DFT results

Zr$_{3}$TaN$_{2}$ (Cmcm, no. 63), neutral V$_\text{N}$ defect (next to 1 Ta and 5 Zr), 24-atom simulation cell / r2SCAN+D3(BJ) / electronic DOS in a window of about ±0.4 eV centered on the Fermi energy: 0.476 states/eV per atom